Computed values

HSE06@PBE gives monoclinic ordered Sn$_{0.125}$Ge$_{0.875}$S$_{0.125}$Se$_{0.875}$ [Pm] (+1.5% [001] uniaxial strain) a theoretical energy band gap of 1.10 eV.